First-principles data

crystal, space group, method, result
MoFe3Au3ZnSn, P3m1, r2SCAN, cell volume V 140.0 Å³; number of formula units Z 1
Fe3Co, No. 12, r2SCAN, cell volume V 183.5 Å³; number of atoms in the cell 16
sinoite (Si2ON2), -, optB86b-vdW, cell volume V 239.2 Å³; number of atoms in the cell 20
Ta8Ru3In, No. 123, r2SCAN, cell volume V 205.8 Å³; number of atoms in the cell 12
NbMoPt4, No. 47, r2SCAN, cell volume V (Z = 1) 92.93 Å³
CsSc(SeO3)2, No. 62, AM05, cell volume V 723.2 Å³; number of formula units Z 4
Al3Ga4P6As, No. 160, r2SCAN, "cell volume V (hexagonal axes, Z = 3) 868.3 Å³; volume per atom 20.67 Å³"
trigonal Se, No. 154, LDA, cell volume V 70.64 Å³; number of atoms in the cell 3
NbPdGa, No. 194, rSCAN, cell volume V 93.61 Å³; number of formula units Z 2
GeIn2S2Te2, No. 119, PBE, cell volume V 369.8 Å³; number of atoms in the cell 14
WCo4Al, P-3m1, r2SCAN, cell volume V 145.3 Å³; number of formula units Z 2; volume per atom 12.11 Å³
spinel CdCr2O4, Fd-3m, MACE-MPA-0 (machine-learned potential), cell volume V 669.0 Å³; number of formula units Z 8
BiClF2, No. 160, optB86b-vdW, "cell volume V (hexagonal axes, 12 atoms) 220.9 Å³"
AgZn2InS4, No. 164, r²SCANh, cell volume V 330.6 Å³; number of formula units Z 2
LiAuTaCl6, R3, rev-vdW-DF2, cell volume V (hexagonal axes) 622.3 Å³; number of atoms in the cell 27
HfAu3, No. 59, optB86b-vdW, cell volume V (8 atoms) 143.2 Å³
MnWBr5, No. 20, r²SCAN+U+rVV10, cell volume V 820.4 Å³; number of atoms in the cell 28
KZn2ScO4, No. 166, r2SCAN, cell volume V (hexagonal axes) 305.5 Å³; number of atoms in the cell 24
WFe2, No. 139, r2SCAN, cell volume V (Z = 2) 77.22 Å³
CdI2-type VI2, P-3m1, r²SCAN+D3(BJ), cell volume V (3 atoms) 96.92 Å³
Mg2HgSe3, No. 9, r2SCAN, cell volume V (24 atoms) 654.8 Å³
Ta2VB6, No. 166, r2SCAN, "cell volume V (hexagonal axes, 27 atoms) 237.9 Å³"
AgHgAlTe3, No. 8, r²SCAN+rVV10, cell volume V 380.9 Å³; number of formula units Z 2
GeBi2Te4, R-3m, LDA, cell volume V (hexagonal axes) 633.4 Å³; number of atoms in the cell 21